First-principles data

Q: What does r2SCAN+rVV10 give for monoclinic ZrSe<sub>3</sub>(001) with a tetragonal AgInS<sub>2</sub>(103) overlayer?
A: The separation work is 0.25 J/m², the minimum interfacial distance is 2.25 Å and the interface dipole barrier is 0.99 eV.

Q: What does r2SCAN+rVV10 give for I-42d CaGeN2(110) on P41212 TeO2(110)?
A: The separation work is 2.02 J/m², the minimum interfacial distance is 1.91 Å and the interface dipole barrier is 0.13 eV.